DFT results

Ag3P11 (Cm, monoclinic), electron self-trapping by r2SCAN (remark: no self-trapped carrier was found) => trapping energy 0.00 eV
BiYO4 (P2/c, monoclinic), electron self-trapping by r2SCAN (remark: no self-trapped carrier was found) => trapping energy 0.00 eV
chalcopyrite AIS, electron self-trapping by r2SCAN (remark: no self-trapped carrier was found) => trapping energy 0.00 eV
Sc2Se3 (Fddd), self-trapped electron by r2SCAN (remark: no self-trapped carrier was found) => trapping energy 0.00 eV